Compound  Space group  Theory  Result
ScCrC2  Pmmn  r2SCAN meta-GGA  transport spin polarisation P<sub>t</sub> (negative for minority spin) 8 %; lowest intraband plasma frequency over all polarization directions 1.85 eV; maximum directional plasma frequency ω<sub>p</sub>,max 3.00 eV; resistivity–MFP product 33.6 10⁻¹⁶ Ω m²; resistivity × electron MFP, best axis 20.5 10⁻¹⁶ Ω m²; (ρλ)_max (worst axis) 50.4 10⁻¹⁶ Ω m²
Ge1 Li1  #107  r2SCAN meta-GGA  transport spin polarisation P<sub>t</sub> (negative for minority spin) 0.0 %
I1 Te1 Zr1  #59  r²SCAN+rVV10  transport spin polarisation P<sub>t</sub> (negative for minority spin) 0.0 %
cubic Laves phase UOs<sub>2</sub>  -  r2SCAN meta-GGA  transport spin polarisation P<sub>t</sub> (negative for minority spin) 5 %; lowest intraband plasma frequency over all polarization directions 2.68 eV; maximum directional plasma frequency ω<sub>p</sub>,max 2.68 eV; resistivity–MFP product 15.6 10⁻¹⁶ Ω m²; resistivity × electron MFP, best axis 15.6 10⁻¹⁶ Ω m²; (ρλ)_max (worst axis) 15.6 10⁻¹⁶ Ω m²